| Formula | Space group | Theory | Remark | Result |
|---|---|---|---|---|
| Janus SnSSe | P3m1 | PBE+D3(BJ) | - | unit cell volume 72.10 Å³; number of formula units Z 1 |
| Al2InMg2 | P2/m | HSEsol+SOC | - | unit cell volume (5 atoms) 100.2 Å³; volume per atom 20.03 Å³ |
| AgTa2 | I4/mcm | PET-OMat-S (machine-learned potential) | - | unit cell volume (12 atoms) 218.4 Å³ |
| YAl3N4 | Cmmm | MACE-MPA-0+D3(BJ) (machine-learned potential) | - | unit cell volume (Z = 2) 158.3 Å³ |
| In2Au6Ge | C2/m | SevenNet-l3i5 (machine-learned potential) | - | unit cell volume (Z = 2) 353.3 Å³ |
| Cu2Ag2Pt3 | P-1 | HSE06 | - | unit cell volume (Z = 1) 104.8 Å³; volume per atom 14.97 Å³ |
| Sn2TiMnLa | I-4m2 | r2SCAN | doubtful | unit cell volume 242.8 Å³; number of formula units Z 2; volume per atom 24.28 Å³ |
| CoNi2O4 | Cmmm | r2SCAN | - | unit cell volume 132.4 Å³; number of formula units Z 2; volume per atom 9.460 Å³ |
| beta-Mo2N | - | AM05 | - | unit cell volume 140.5 Å³; number of atoms in the cell 12; volume per atom 11.71 Å³ |
| Nb6VZr | Amm2 | r2SCAN | - | unit cell volume (16 atoms) 287.9 Å³ |
| wurtzite InAs | P6_3mc | GFN1-xTB (tight binding) | - | unit cell volume (4 atoms) 112.4 Å³ |
| Al2Ni | Immm | RPBE | - | unit cell volume 81.33 Å³; number of formula units Z 2 |
| Nb6Pt3CuNi2 | C2/m | PBEsol | - | unit cell volume 359.6 Å³; number of formula units Z 2 |
| Nb2SeO6 | C2 | r2SCAN+rVV10 | - | unit cell volume (Z = 16) 1948 Å³ |
| ZnCuO2 | R3m | revPBE | - | unit cell volume (hexagonal axes) 148.1 Å³; number of atoms in the cell 12 |
| Rb6NpO6 | R-3 | r2SCAN+U | - | unit cell volume (hexagonal axes, Z = 3) 841.6 Å³; volume per atom 21.58 Å³ |
| In24WSi23O72 | C2 | r2SCAN | - | unit cell volume 3235 Å³; number of formula units Z 2 |
| IrLa | C2/m | HSE12 | - | unit cell volume (8 atoms) 246.3 Å³ |
| AsSb4P | Cm | rev-vdW-DF2 | - | unit cell volume (Z = 2) 338.8 Å³ |
| InN | P6_3/mmc | TPSS | - | unit cell volume (Z = 2) 52.94 Å³ |
| Cs3Mn2F9 | C2 | r2SCAN+U+rVV10 | - | unit cell volume 508.8 Å³; number of formula units Z 2 |
| Fe4PaB | P6/mmm | r2SCAN | - | unit cell volume (12 atoms) 156.2 Å³; volume per atom 13.02 Å³ |
| Ge2As4Te3 | P-3m1 | r2SCAN+rVV10 | - | unit cell volume 235.6 Å³; number of formula units Z 1; volume per atom 26.18 Å³ |
| YMgNS | P4/mmm | PET-OMat-S+D3(BJ) (machine-learned potential) | - | unit cell volume 64.15 Å³; number of atoms in the cell 4 |